Calculated properties

r²SCAN gives Ta₃Cr (space group P4/mmm) an ε2^inter(0.5 eV) of 55, an ε2^inter(0.75 eV) of 32, an ε2^inter(1 eV) of 21, an ε2^inter(1.25 eV) of 20, an ε2^inter(1.5 eV) of 19 and an ε2^inter(2 eV) of 18.